| formula | space group | functional | remark | result |
|---|---|---|---|---|
| tetragonal FePt3Si4Zr2 | P-4m2 | r2SCAN meta-GGA | - | net magnetic moment 0.59 μB per formula unit |
| rhombohedral AgO6PtSr3 | R-3c | r2SCAN meta-GGA | - | total spin moment 0.00 μB/formula unit |
| hexagonal C2TiW | P6_3/mmc | DFT (PBEsol) | - | magnetic moment 0.00 μB/formula unit |
| tetragonal As2Mn2Sr | I4/mmm | r2SCAN meta-GGA | - | total magnetic moment per formula unit 0.00 μB |
| Y2Ni2Al | Immm | r2SCAN+rVV10 | - | total magnetic moment per formula unit 0.00 μB |
| monoclinic O29W10 | P2/m | revPBE+D3 | D3 may have made this false | magnetic moment 0.00 μB/formula unit |
| tetragonal O6Pt2Rh | P4_2/mnm | r2SCAN meta-GGA | - | total magnetic moment 0.00 μB/formula unit |
| trigonal Br2Mn | P-3m1 | SCAN | in its own antiferromagnetic order | net moment 0.00 μB/formula unit |
| orthorhombic AlLiTe2 | Pna2_1 | r2SCAN+rVV10 | - | total spin moment per formula unit 0.00 μB |
| monoclinic Br4RbY | C2/c | r2SCAN+rVV10 | - | magnetic moment 0.00 μB per formula unit |
| trigonal H3La2Sb | P-3m1 | r2SCAN meta-GGA | - | magnetic moment per formula unit 0.00 μB |
| Na2CaHgF8 | P2/m | r2SCAN meta-GGA | - | total magnetic moment 0.00 μB per formula unit |